1. BaHBr(001)/hexagonal GaN(10-10): r2SCAN+rVV10 work of separation 0.37 J/m², shortest interatomic distance across the interface 2.64 Å, interface dipole potential -0.34 eV
2. LaMg2ScO5 [P21/c]: r²SCAN mass per unit volume 4.94 g/cm³, E_coh 6.18 eV/atom